Formula, Space group, Theory, Fröhlich coupling constant α of the more strongly coupled carrier
Au3 Nb1 Te4, P-43m, "PBEsol's bands and phonons, by Fröhlich's formula", 0.3